Within r2SCAN+U, Li4FeWTe2O12 (P1, triclinic) is found to have a ΔE_hull of 66 meV/atom and a density ρ of 5.89 g/cc.
Within r²SCAN, Ba3ZrF10 (Cmcm) is found to have a ΔE_hull of 3 meV/atom, an E_coh of 5.68 eV/atom and a density ρ of 5.17 g/cc.
Within r2SCAN+U, YCrGeO5 (Pbam, orthorhombic) is found to have a ΔE_hull of 0.0 meV/atom and a density ρ of 5.52 g/cc.
Within r²SCAN, Ba3P3N7 (P2/c, monoclinic) is found to have a ΔE_hull of 0.0 meV/atom, an E_coh of 4.98 eV/atom and a density ρ of 5.11 g/cc.
Within r²SCAN, MnSiPO (Pmc2_1, orthorhombic) is found to have a ΔE_hull of 342 meV/atom, an E_coh of 4.60 eV/atom and a density ρ of 3.29 g/cc.
Rb3InO3 (C2/m, monoclinic) was studied in r²SCAN, where its ΔE_hull equals 8 meV/atom, its E_coh equals 3.40 eV/atom and its density ρ equals 4.49 g/cc.
Within r²SCAN, K2Sc2HfS6 (C2/m) is found to have a ΔE_hull of 0.0 meV/atom, an E_coh of 5.09 eV/atom, a density ρ of 3.30 g/cc and a formation energy per atom including spin-orbit coupling of -2.010 eV/atom.
Mn3OF5 (P1, triclinic) was studied in r2SCAN+U, where its ΔE_hull equals 36 meV/atom and its density ρ equals 4.14 g/cc.
Within r²SCAN, YbB2O4Cl (P-1, triclinic) is found to have a ΔE_hull of 38 meV/atom, an E_coh of 6.11 eV/atom, a density ρ of 4.83 g/cc and a formation energy per atom including spin-orbit coupling of -2.738 eV/atom.
Within r²SCAN, Th2TiN4 (Cmce, orthorhombic) is found to have a ΔE_hull of 0.0 meV/atom, an E_coh of 6.95 eV/atom, a density ρ of 9.69 g/cc and a formation energy per atom including spin-orbit coupling of -1.841 eV/atom.
Within r2SCAN+rVV10, Rb3Tl3CdBr8 (R-3m, rhombohedral) is found to have a ΔE_hull of 51 meV/atom, an E_coh of 2.87 eV/atom, a density ρ of 4.57 g/cc and a formation energy per atom including spin-orbit coupling of -1.316 eV/atom.
C15H12CdN4O4 (P-1, triclinic) was studied in r2SCAN+rVV10, where its ΔE_hull equals 195 meV/atom, its E_coh equals 5.13 eV/atom and its density ρ equals 1.99 g/cc.
Within r²SCAN, Cs3NaRe6(CN)6S8 (Pmna, orthorhombic) is found to have a ΔE_hull of 22 meV/atom, an E_coh of 5.43 eV/atom, a density ρ of 4.78 g/cc and a formation energy per atom including spin-orbit coupling of -0.528 eV/atom.
Within r²SCAN, GaAl(BO3)2 (R-3, rhombohedral) is found to have a ΔE_hull of 0.0 meV/atom, an E_coh of 6.24 eV/atom and a density ρ of 4.32 g/cc.
K(O2)4 (P1) was studied in r2SCAN+rVV10, where its ΔE_hull equals 17 meV/atom, its E_coh equals 3.00 eV/atom and its density ρ equals 2.01 g/cc.
SmZrF7 (P2_1, monoclinic) was studied in r²SCAN (remark: 4f levels left out), where its ΔE_hull equals 27 meV/atom and its density ρ equals 4.27 g/cc.